B20 CoSi (P2_13) | MS2 | m_spin(Co): 0.00 μ_B
monoclinic UK3Se4 (P2/c) | r²SCAN+rVV10 | formation energy relative to the convex hull: 0.0 meV atom⁻¹ | cohesive energy: 3.95 eV/atom | density: 4.42 g/cm^3 | SOC-corrected formation energy: -1.517 eV/atom